Calculated properties

Within DFT (PBEsol), Be1 Cu2 Ge1 S2 Se2 (space group C2) is found to have a cell volume of 292.9 Å³ and a number of formula units Z of 2.
I8 Mg3 Sr1 (space group R-3m) was studied in r²SCAN+rVV10, where its cell volume (hexagonal axes) equals 1342 Å³ and its number of formula units Z equals 3.
Within r2SCAN meta-GGA, Al1 Ca3 Zn3 (space group Cmcm) is found to have a conventional cell volume of 665.3 Å³ and a number of formula units Z of 4.
Cu2 O1 (space group Pn-3m) was studied in rigid-ion Morse (force field), where its conventional cell volume equals 77.88 Å³ and its number of atoms in the cell equals 6.